According to SevenNet-0+D3(BJ) (machine-learned potential), trigonal BiSCl (#156) (in the unit cell of BiSBr) has a lowest ω_opt(Γ) (< 0 if imaginary) of 78.91 1/cm.
According to DFT-PBEsol, tetragonal Ti3CuRh2 (#123) has a lowest ω_opt(Γ) (< 0 if imaginary) of 91.74 1/cm.
At the PET-MAD-S 1.6+D3(BJ) (machine-learned potential) level, tetragonal Sc2AlN3 (#139) (4.5 GPa) shows a lowest ω_opt(Γ) (< 0 if imaginary) of 166.9 1/cm.
According to MACE-MPA-0 (machine-learned potential), NbWAl (Fmm2) has a lowest ω_opt(Γ) (< 0 if imaginary) of 70.53 1/cm.
At the DFT-PBEsol level, tetragonal Hf2InAlC (#123) shows a lowest ω_opt(Γ) (< 0 if imaginary) of 110.6 1/cm.
At the DFT-PBEsol level, orthorhombic Ta4CuAu2 (#65) shows a lowest ω_opt(Γ) (< 0 if imaginary) of 56.13 1/cm.
According to DFT-PBEsol, AuBeAs (P63mc) has a lowest ω_opt(Γ) (< 0 if imaginary) of 44.94 1/cm.
According to EAM (force field), Pt3Ni2Au (P4/mmm) (at 2.5 GPa) has a lowest ω_opt(Γ) (< 0 if imaginary) of 54.56 1/cm.
At the PET-OMat-S (machine-learned potential) level, orthorhombic Cd3Zn2Se2Te3 (#44) ((010)-plane biaxial strain: +1%) shows a lowest ω_opt(Γ) (< 0 if imaginary) of 30.81 1/cm.
At the DFT-r2SCAN level, tetragonal Nb2FePtSn2 (#122) ((100)-plane biaxial strain: +3%) shows a lowest ω_opt(Γ) (< 0 if imaginary) of 86.41 1/cm.
According to PET-OMat-S (machine-learned potential), cubic Cu3PTe4 (#215) (remark: metallic, and in good metals electrons carry most of the heat; the lattice part leaves out scattering by electrons, so may be too high) has a lowest ω_opt(Γ) (< 0 if imaginary) of 51.28 1/cm, an isotropic average of the lattice thermal conductivity tensor at 300 K of 3.789 W/(m K) and a lattice thermal conductivity (κ_xx + κ_yy + κ_zz)/3 at 300 K with one isotope per element of 3.819 W/(m K).
According to Stillinger-Weber (force field), rhombohedral ordered CdS0.25Se0.75 (#160) has a lowest ω_opt(Γ) (< 0 if imaginary) of 51.66 1/cm.